First-principles data

GeSi2 [#44] by LDA → volume of the conventional unit cell (12 atoms) 242.8 Å³
SnHf3O8 [#71] by r²SCAN → volume of the conventional unit cell (Z = 2) 299.2 Å³
pyrochlore yttrium hafnate [#227] by PBE0 → conventional cell volume 1141 Å³, number of formula units Z 8
CuMn2Se4 [#12] by MACE-MPA-0 (machine-learned potential) → unit cell volume (14 atoms) 275.8 Å³, volume per atom 19.70 Å³
ordered NiGe0.5Si1.5 [#115] by r²SCAN → unit cell volume (6 atoms) 81.54 Å³, volume per atom 13.59 Å³
Hg3Ge3Si5O17 [#1] by r²SCAN → unit cell volume 472.1 Å³, number of atoms in the cell 28
Fe4Co3Mn [P4/mmm] by GGA-PBEsol → cell volume V (Z = 1) 88.17 Å³, volume per atom 11.02 Å³
Si2CGe [#187] by rev-vdW-DF2 → cell volume 77.31 Å³, number of atoms in the cell 4, volume per atom 19.33 Å³
BiTeS [#1] by r²SCAN → cell volume V (6 atoms) 200.5 Å³
LaMoN2 [#123] by r²SCAN → unit-cell volume 57.59 Å³, number of formula units Z 1
Cs2Rb2AuBr2Cl [#10] by PET-OMat-S (machine-learned potential) → cell volume V 368.1 Å³, number of formula units Z 1, volume per atom 46.01 Å³
SrMgAg2Zn2 [#164] by PET-OMAD-S (machine-learned potential) → unit cell volume (6 atoms) 126.0 Å³
Fe7Sn [#229] by r²SCAN → volume of the unit cell (Z = 2) 205.0 Å³
W3MoS4Te4 [#8] by rVV10 → volume of the conventional unit cell 559.7 Å³, number of formula units Z 2
In3Al3Sb2As4 [#156] by r²SCAN → conventional cell volume (12 atoms) 333.5 Å³
PdAu2Zn [#119] by r²SCAN+rVV10 → volume of the conventional unit cell (Z = 2) 125.9 Å³
CsK2F3 [#164] by HSE06 → conventional cell volume (Z = 1) 132.0 Å³
MoNi2Al [#225] by GGA-PBE → unit cell volume 206.2 Å³, number of atoms in the cell 16
Rb9In4As7 [#64] by r²SCAN+rVV10 → cell volume 5506 Å³, number of atoms in the cell 160
Rb2SrSn2Se4 [#12] by HSE06 → unit-cell volume (18 atoms) 608.9 Å³
CrCu7 [#225] by r²SCAN → cell volume V 382.6 Å³, number of atoms in the cell 32
NbRu3 [#194] by GGA-PBEsol → unit cell volume 114.3 Å³, number of formula units Z 2
UNi2B2C [#139] by GGA-PBEsol → volume of the unit cell (12 atoms) 124.4 Å³
strontium nitride (Sr3N2) [#12] by optPBE-vdW → cell volume (30 atoms) 653.9 Å³, volume per atom 21.80 Å³